We ran r²SCANh on PtGa15RhSn7O40 (P1) and found that its unit cell volume (64 atoms) is 762.2 Å³.
We ran r²SCAN+rVV10 on Ga2AlSb3 (gallium aluminum antimonide) (I-4m2) and found that its conventional cell volume is 344.3 Å³ and its number of atoms in the cell is 12.
We ran LDA on YAlI4 (yttrium aluminum iodide) (C2/m) and found that its volume of the conventional unit cell (Z = 2) is 444.9 Å³ and its volume per atom is 37.08 Å³.
We ran PBE on RbKCl2 (rubidium potassium chloride) (P4/mmm) and found that its cell volume V is 140.8 Å³ and its number of formula units Z is 1.
When NaAs (sodium arsenide) (P4/mmm) is calculated with PBEsol, the cell volume (Z = 1) is 39.47 Å³.
We ran r²SCAN on ZrCo4In (F-43m) and found that its unit cell volume is 335.5 Å³, its number of formula units Z is 4 and its volume per atom is 13.98 Å³.
We ran r²SCAN+U+rVV10 on FeIrCl6 (iron iridium chloride) (P-31c) and found that its unit cell volume is 357.8 Å³, its number of atoms in the cell is 16 and its volume per atom is 22.36 Å³.
We ran PBE on TiTaCSi (R3m) and found that its unit cell volume (hexagonal axes) is 163.8 Å³, its number of formula units Z is 3 and its volume per atom is 13.65 Å³.
We ran r²SCAN on Pd3Sn intermetallic (Pmmn) and found that its unit cell volume (Z = 2) is 128.6 Å³.
We ran r²SCAN+rVV10 on chromatite (calcium chromate) and found that its unit cell volume is 322.3 Å³ and its number of formula units Z is 4.
When YZn3 (Pnma) is calculated with r²SCAN, the volume of the unit cell (Z = 4) is 288.5 Å³ and the volume per atom is 18.03 Å³.
We ran HSE06 on ordered PbS0.25Se0.25Te0.5 (Pmmm) and found that its cell volume is 252.2 Å³ and its number of atoms in the cell is 8.